Calculated properties

With PET-MAD-S 1.6 (machine-learned potential), we obtain for MoWO$_5$ (Amm2) a conventional cell volume (Z = 2) of 184.3 Å³.
Calculations on CsCl-type LaIn (Pm-3m) with r²SCAN+rVV10 yield a conventional cell volume of 60.86 Å³ and a number of atoms in the cell of 2.
With r²SCAN+D3(BJ)-ATM, we obtain for Zr4InC2S (P-6m2) a conventional cell volume of 134.5 Å³, a number of atoms in the cell of 8 and a volume per atom of 16.81 Å³.
With r²SCAN, we obtain for Sr$_2$NiAgAs$_4$ (Amm2) a conventional cell volume of 349.0 Å³, a number of atoms in the cell of 16 and a volume per atom of 21.81 Å³.
With PBEsol, we obtain for KNa$_2$Au$_3$BiSb (R3m) a conventional cell volume (hexagonal axes) of 620.9 Å³ and a number of formula units Z of 3.
Calculations on WPd2Ag (P4/mmm) with r²SCAN+SOC yield a conventional cell volume (4 atoms) of 62.12 Å³ and a volume per atom of 15.53 Å³.
Calculations on HgZnSe2 (P3m1) with Stillinger-Weber (force field) yield a conventional cell volume of 101.1 Å³ and a number of formula units Z of 1.
Calculations on Cd2Zn2SeSTe2 (#156) with Stillinger-Weber (force field) yield a conventional cell volume of 218.5 Å³, a number of formula units Z of 1 and a volume per atom of 27.31 Å³.
Calculations on Cs$_4$Fe$_3$I$_5$O$_{24}$ (P2/m) with r²SCAN+U yield a conventional cell volume (36 atoms) of 537.1 Å³.
Calculations on CuAs$_3$O$_8$ (C2/m) with HSE06 (remark: doubtful: it relaxed to a cell whose proportions differ from the given one's by over 8%) yield a conventional cell volume (Z = 2) of 342.7 Å³ and a volume per atom of 14.28 Å³.
Calculations on RbMoO$_3$Cl (Cm) with r²SCAN yield a conventional cell volume (Z = 2) of 225.2 Å³.
With SevenNet-0 (machine-learned potential), we obtain for B19 TiNi (Pmma) a conventional cell volume (4 atoms) of 54.50 Å³.